According to r2SCAN, for the best-conducting or the mean polarisation, Ti2N2F (space group I4/mmm, tetragonal) (remark: above a zero of ε1 at 1.83 eV that is too damped to count) has a lowest plasmon energy for the electric field along the most conductive direction or averaged over directions of 12.17 eV.

According to r2SCAN+U+rVV10, K2Mn3Br2Cl6 (space group R-3m, rhombohedral) has an E_hull of 22 meV atom⁻¹ and a crystal density of 2.88 g/cm^3.

At the PBEsol+DMFT level, the Fe-Pt-Pd compound Fe6PtPd (space group Fm-3m, cubic) (+0.5% uniaxial strain along [001]) shows a long-time d-shell moment in the paramagnet (maximum over sites) of 2.042 μ_B and a largest instantaneous d-shell magnetic moment of 2.517 μ_B.

According to hybrid DFT (HSE06), Mg on Cu's site in KCu4AsS4 (space group P21) (site 2a at 0.42 0.12 0.87) (remark: further charges may be stable) has a (-/+) thermodynamic transition level above the valence band edge of 1.54 eV and a (-/+) thermodynamic transition level below the conduction band edge of 0.70 eV.

According to HSE06+SOC, p-type carriers in calcium carbodiimide (CaCN2) (space group R-3m, rhombohedral) has a largest ratio of power factor to scattering time at 300 K of 10 ×10¹⁰ W/(m K² s), a largest ratio of power factor to scattering time at 600 K of 29 ×10¹⁰ W/(m K² s) and a largest ratio of power factor to scattering time at 900 K of 51 ×10¹⁰ W/(m K² s).

According to r2SCAN+rVV10, KTh2Ga2Sn2N2 (space group R-3m, rhombohedral) has a crystal density of 6.56 g/cm^3, an E_coh per atom of 4.87 eV/atom and a density of states at the Fermi level of 0.266 per eV per atom.

According to DFT (r2SCAN), the La-Pd-Cu-Al compound LaPdCuAl5 (space group Imm2, orthorhombic) has a resistivity at 300 K with current parallel to a of 16 μΩ·cm, a resistivity ρ_b at T = 300 K of 26 μΩ·cm and a c-axis resistivity at 300 K of 20 μΩ·cm.

According to DFT (r2SCAN), the scandium indium selenide ScIn3Se6 (space group R3, rhombohedral) has a formation energy from the elements of -1.0 eV/atom.

According to r2SCAN-L, InPSSe3 (space group P1, triclinic) has a volume of 28 Å³/atom.

According to r2SCAN+SOC, Sn(NH3)2F4 (space group P21/c, monoclinic) has a valence-band spin splitting of 0.00 meV, a linear-in-k valence-band spin-splitting parameter of 0.00 eV Å, a conduction-band spin splitting of 0.00 meV and a linear spin-splitting coefficient of the conduction band of 0.00 eV Å.

At the DFT (r2SCAN) level, a (010)-oriented surface of zinc gold fluoride ZnAu2F8 (space group P21/c, monoclinic) (F-terminated, with AuF2 (out of AuF3), F (out of AuF3) and Zn beneath, from the bulk band edges) shows a CBM depth below vacuum of 6.5 eV.

According to r2SCAN+rVV10, MgTe9 (space group C2) has a volume of 33 Å³/atom.

At the DFT (r2SCAN) level, the Hf-Ir-Au-Al compound Hf3Ir2AuAl3 (space group P-62m, hexagonal) shows a K_0 of 175 GPa.

At the hybrid DFT (HSE06) level, BaMgBe2(BO3)2F2 (space group P-3c1) shows a calculated direct gap E_g^dir of 8.24 eV and a calculated E_gap with SO coupling of 8.23 eV.

At the DFT (r2SCAN) level, the Y-Ir-Zn compound YIrZn (space group P-62m, hexagonal) shows a formation energy from the elements of -0.7 eV/atom.

At the DFT (r2SCAN) level, HfRhIrIn (space group I-4m2) shows a K_0 of 205 GPa.